| formula | space group | case | method | formation energy [eV/atom] |
|---|---|---|---|---|
| MgGe₀.₇₅Si₀.₂₅As₂ | I4̄2d, No. 122 | random alloy | r2SCAN meta-GGA | -0.37 |
| PtPdTi₂ | Cmmm, No. 65 | - | r2SCAN meta-GGA | -0.78 |
| Sn₄MnMg | I4/mcm, No. 140 | - | r2SCAN meta-GGA | 0.01 |
| Pt5Pd | P4/mmm | - | DFT (PBEsol) | -0.02 |
| Mn₅S₈ | F4̄3m, No. 216 | - | r2SCAN meta-GGA | -0.85 |
| InCd₂AgS₄ | I4̄2m, No. 121 | - | r2SCAN meta-GGA | -0.71 |
| Pt₂Ta₅ | I4/mmm, No. 139 | - | r2SCAN meta-GGA | -0.40 |
| K₂CsCl₃ | P3̄m1, No. 164 | - | r2SCAN meta-GGA | -2.21 |
| Ba2InHfO6 | Fm-3m | - | r2SCAN meta-GGA | -2.83 |
| AgIr₂In₃ | P4/mmm, No. 123 | - | LAK | -0.09 |
| Ca₃SrIrO₆ | R3̄c, No. 167 | random alloy | r2SCAN meta-GGA | -2.56 |
| TaPb₂ScO₆ | P2₁/c, No. 14 | - | MACE-MPA-0+D3(BJ) (machine-learned potential) | -2.58 |